DFT results

Within r2SCAN with HSE06 band edges, a Sb substitutional on Sn in BeZnSn2As4 (#82) (Wyckoff 2d, x = 0, y = 0.5, z = 0.75) is found to have a transition level ε(0/+) measured from the VBM of 0.89 eV and a transition level ε(0/+) measured down from the CBM of 0.26 eV. Within HSE06, a S substitutional on P in cubic BP (remark: further charges may be stable) is found to have a transition level ε(0/+) measured from the VBM of 1.91 eV and a transition level ε(0/+) measured down from the CBM of 0.06 eV. Within r²SCAN, a Cu substitutional on Ga paired with a Te substitutional on As in zinc-blende GaAs (#216) is found to have a transition level ε(-/0) measured from the VBM of 0.18 eV. Within HSE06, an Al substitutional on Ge in SrGeO3 (#2) (crystallographic site 2i, (x, y, z) = (0.24, 0.2, 0.86)) is found to have a transition level ε(0/+) measured from the VBM of 0.96 eV, a transition level ε(0/+) measured down from the CBM of 4.29 eV, a transition level ε(-/0) measured from the VBM of 1.44 eV and a transition level ε(-/0) measured down from the CBM of 3.81 eV.